DFT results

Crystal & Space group & System & Theory & Strain normal to the (11-20) plane [%] \\
\hline
Ga$_{4}$In$_{2}$PSb$_{5}$ & P3m1, No. 156 & (11$\bar{2}$0) biaxial strain, ε = +1.2% & r2SCAN meta-GGA & -0.764 \\